{"compound": "rhombohedral Ru5TaSc4", "space_group": "R-3m", "system": "spin-orbit: if heavy", "method": "the Boltzmann equation for a metal (r2SCAN, scaled by Ziman's formula, with PBEsol's spin-orbit correction)", "phonon-limited resistivity at 77 K from the Ziman formula (r2SCAN, including any spin-orbit correction) [μΩ cm]": 1.05}
{"compound": "trigonal Nb7S8", "space_group": "P3m1", "method": "r2SCAN meta-GGA", "bulk resistivity times mean free path along the axis where the product is largest [×10⁻¹⁶ Ω m²]": 45.0}
{"compound": "tetragonal IrMnO4", "space_group": "I41md", "method": "r2SCAN+U", "d ln M/d ln V": 2.81, "inverse volume compressibility [GPa]": 182}
{"compound": "tetragonal CuPdSrSb2", "space_group": "P4/nmm", "method": "r2SCAN meta-GGA", "Sr 4d PDOS at E_F (states/eV/Sr atom)": 0.29, "Pd 4d PDOS at E_F (states/eV/Pd atom)": 0.36, "Cu 3d PDOS at E_F (states/eV/Cu atom)": 0.11, "Sb 5s PDOS at E_F (states/eV/Sb atom)": 0.043, "Sb 5p PDOS at E_F (states/eV/Sb atom)": 0.45}
{"compound": "CoB(210)/Bi2GeO5(100)", "method": "r2SCAN+rVV10", "minimum distance across the interface d_min [Å]": 1.38, "interface dipole potential step ΔV [eV]": 0.936}
{"compound": "Mg3BN3", "space_group": "P63/mmc", "system": "+0.8% biaxial strain in the (10-10) plane", "method": "DFT (PBEsol)", "remark": "without LO-TO splitting", "highest Γ-point phonon frequency [cm⁻¹]": 1804}
{"compound": "orthorhombic AlPtMgLa", "space_group": "Amm2", "method": "r2SCAN meta-GGA", "theoretical fundamental gap including spin–orbit effects [eV]": 0.00}
{"compound": "epsilon-Bi2O3 (010) surface", "space_group": "Pccn", "system": "top layer O, then Bi", "method": "r2SCAN meta-GGA", "scalar surface stress ½ Tr f (positive if tensile) [N/m]": 0.1}
{"compound": "rhombohedral Al3CuNb2 (11-23) surface", "space_group": "R-3m", "method": "r2SCAN+rVV10", "work function φ [eV]": 4.4}
{"compound": "tetragonal InCuTiMg", "space_group": "P4mm", "method": "HSE06 hybrid DFT", "lowest ω_opt(Γ) (< 0 if imaginary) [cm⁻¹]": 94.64}
{"compound": "monoclinic Ta3Sc2C4", "space_group": "C2/m", "method": "HSE06 hybrid DFT", "near-Fermi-level density of states (DOS, window half-width ≈ 0.2 eV) [states/eV per atom]": 0.242}
{"compound": "cubic ordered AgI0.75Cl0.25", "space_group": "Pm-3m", "method": "vdW-DF3-opt2", "V/N [Å3/atom]": 26}